C6H4CuN5 (space group P-1), (122) surface, ending in CuN over N
functional: r2SCAN+rVV10
computed E_g,surf: 1.90 eV

LiN3 (space group C2/m), (31-1) surface, ending in N over LiN
functional: r2SCAN
computed E_g,surf: 4.14 eV

(001)-oriented Sc2TeS2 surface (space group Immm), top layer a half-occupied layer of Te, then Sc
functional: r2SCAN+rVV10
computed E_g,surf: 0.93 eV

(100)-oriented Rb2SnTe5 surface (space group I4/mcm), top layer 2 Te, then Rb2SnTe
functional: r2SCAN+rVV10
computed E_g,surf: 0.81 eV

TaO2 (space group P21/c), (100) surface, ending in O over Ta
functional: r2SCAN
computed E_g,surf: 0.28 eV

ZnCN2 (space group I-42d), (110) surface, ending in N over C
functional: r2SCAN
computed E_g,surf: 3.25 eV

(011)-oriented Er6CoBr10 surface (space group P-1), top layer Br, then Br (out of ErBr), Br, Er (out of ErBr), Er and ErBr
functional: r2SCAN+rVV10
remark: 4f levels left out
computed E_g,surf: 0.26 eV

Eu(BH4)2 (space group Pbcn), (010) surface, ending in 2 H over Eu
functional: r2SCAN
computed E_g,surf: 1.51 eV

Na2Zn2Si2O7 (space group Ama2), (100) surface, ending in half a plane of Na over O
functional: r2SCAN
computed E_g,surf: 3.75 eV

(101)-oriented CaMgGe surface (space group Pnma), top layer CaGe, then Ca
functional: r2SCAN
computed E_g,surf: 0.00 eV

(111)-oriented Ca2GaNbO6 surface (space group C2/m), top layer 2 O, then O
functional: r2SCAN
computed E_g,surf: 3.37 eV

BaCo2(AsO4)2 (BCAO) (space group R-3), (01-15)-oriented surface, top layer O, then O
functional: r2SCAN+U
computed E_g,surf: 2.72 eV